Calculated properties

CdZn7Se8 (F-43m) / r²SCAN / isochoric specific heat at 298 K 0.316 J/(g K)
HgGeSe (P3m1, No. 156), free carriers (electrons) / HSE06+SOC / Seebeck coefficient at 900 K (doping 1e+18 per cm³) -58 μV/K / Seebeck coefficient at 900 K (doping 1e+19 per cm³) -106 μV/K / Seebeck coefficient at 900 K (doping 1e+20 per cm³) -183 μV/K / Seebeck coefficient at 900 K (doping 1e+21 per cm³) -79 μV/K
V3Tl2LiF12 (R-3m, No. 166) / r²SCAN+U / field gradient Vzz (Li) 0.057 ×10²¹ V/m² / field gradient's asymmetry (Li) 0.00 / quadrupole coupling size (Li) 0.055 MHz / highest NQR line (Li) 0.027 MHz / field gradient Vzz (Tl) 1.45 ×10²¹ V/m² / field gradient's asymmetry (Tl) 0.00
orthorhombic Ga (001)/cubic GaP (111)B interface / r²SCAN+rVV10 (remark: this method failed a lab check: work of separation) / work of separation 1.51 J/m²
SnHfF6 (P2/c, No. 13) / r²SCAN+rVV10 / gap slope with pressure 21.2 meV/GPa / calculated gap slope with log volume -0.86 eV / calculated least direct gap slope with log volume -0.86 eV / hydrostatic bulk modulus 40.5 GPa
NpAcO4 (C2/c, No. 15) / r²SCAN / calculated least direct gap 0.97 eV / calculated band gap with spin-orbit coupling 0.83 eV
Pt3MgSr2Sb4 (P-4m2, No. 115) / r²SCAN / nearest neighbours (Pt–Sb) 2.66 Å / nearest neighbours (Mg–Sb) 2.81 Å / nearest neighbours (Sr–Sb) 3.52 Å
Y2Pt2Zn (Immm) / PET-MAD-S 1.6 (machine-learned potential) / lowest optical phonon at the zone centre (negative if imaginary) 84.72 cm⁻¹
MnFe2Sn3 (Cmmm) / r²SCAN / shear modulus 52 GPa
CuAl2-type iron digermanide / r²SCAN / magnetic moment 0.00 μB per atom
AlIn2Mg5 (I4/mmm, No. 139) / r²SCAN / resistivity times mean free path along worst axis 10.8 ×10⁻¹⁶ Ω m²
BiIn3Mg12 (P4/mmm, No. 123) / r²SCAN / width of hyperbolic range 0.00 eV / mean interband ε2 from 800 to 2500 nm 44